[r²SCAN, against HSE06's band edges] chalcopyrite magnesium silicon arsenide (space group No. 122), lithium atom occupying a magnesium lattice site: distance of the deepest charge transition level from the closer band edge = 0.04 eV, dopant acceptor level above the VBM = 0.04 eV